{"compound": "Zr2V2Co15", "space_group": "R-3m", "method": "r²SCAN", "energy of formation [eV per atom]": -0.08}
{"compound": "Ge5Si2C", "space_group": "Cmm2", "system": "at 12 GPa", "method": "r²SCAN", "lattice constant a [Å]": 7.261, "lattice constant b [Å]": 7.300, "lattice constant c [Å]": 5.137, "density [g/cm³]": 5.261, "mean distance to the nearest neighbour [Å]": 2.101, "shortest distance from C to its first shell of neighbours [Å]": 1.939}
{"compound": "Rb5AuBi2", "space_group": "R-3m, No. 166", "method": "r²SCAN+rVV10", "electrons per atom (filled shells, Bi 6p)": 4.5, "band centre from the valence band top (filled shells, Bi 6p) [eV]": -0.82}
{"compound": "Pt2InBi", "space_group": "P-6m2", "method": "r²SCAN", "states at the Fermi level per eV per atom of its element (Pt 5d)": 0.26, "states at the Fermi level per eV per atom of its element (In 5s)": 0.068, "states at the Fermi level per eV per atom of its element (In 5p)": 0.30, "states at the Fermi level per eV per atom of its element (Bi 6s)": 0.065, "states at the Fermi level per eV per atom of its element (Bi 6p)": 0.50}